Calculated properties

Task: estimate the AM05 result for Mo₅Ta₄ [#164].
Answer: unit cell volume (9 atoms) 145.4 Å³

Q: What does HSE06 give for BaCaCo₄Ge₈Mg₄Sr₂ [#139]?
A: The cell volume V is 805.0 Å³ and the number of formula units Z is 2.

Q: What does r2SCAN give for CsLiPbS₂ [#119]?
A: The volume of the unit cell is 314.0 Å³ and the number of formula units Z is 2.

Q: What does r2SCAN+rVV10 give for Cl₆Ra₂Sr [#139]?
A: The unit cell volume is 585.4 Å³, the number of atoms in the cell is 18 and the volume per atom is 32.52 Å³.